formula	space group	method	energy offset ΔE to the next same-spin valence band [eV]
monoclinic Cs₂ReBr₄Cl₂	C2/m	r2SCAN+rVV10	0.03
monoclinic Rb₃UTe₄	P2/c	r2SCAN+rVV10	0.00
tetragonal Cs₂RuCl₅F	I4mm	r2SCAN+rVV10	0.55
hexagonal Dy₃BeCrS₇	P6₃	DFT-r2SCAN	0.00
trigonal NaLi₂CeSb₂	P3̄m1	DFT-r2SCAN	0.00
orthorhombic CsPaIrO₆	Imma	DFT-r2SCAN	0.00
monoclinic PuTiF₇	P2₁	DFT-r2SCAN	0.00
MnGa2S4	P-42m	DFT-r2SCAN	0.00